First-principles data

Calculations on the magnesium indium aluminum oxide MgInAlO4 (space group R3m) with PET-OMat-S (machine-learned potential) yield a conventional cell volume (hexagonal axes) of 242.1 Å³, a number of atoms in the cell of 21 and a volume per atom of 11.53 Å³.

Calculations on CdPo (space group F-43m) with DFT (PBEsol) yield a conventional cell volume (Z = 4) of 299.1 Å³.

Calculations on the potassium molybdenum fluoride K2MoF6 (space group P-3m1) with BLYP yield a conventional cell volume of 148.3 Å³ and a number of formula units Z of 1.

Calculations on intermetallic TaW2Mo (space group C2/c) with EAM (force field) yield a conventional cell volume (Z = 4) of 260.2 Å³.

Calculations on intermetallic KHg6 (space group Pnma) with DFT (r2SCAN) yield a conventional cell volume (28 atoms) of 802.8 Å³.

With r2SCAN+rVV10, we obtain for the thallium plutonium sulfide Tl2PuS3 (space group P2_1/m) a conventional cell volume of 328.8 Å³ and a number of formula units Z of 2.

Calculations on TaAsO4 (space group Pca21) with DFT (r2SCAN) yield a conventional cell volume of 354.7 Å³ and a number of atoms in the cell of 24.

Calculations on In2SiS (space group I-42d) with mBEEF yield a conventional cell volume (Z = 4) of 438.3 Å³.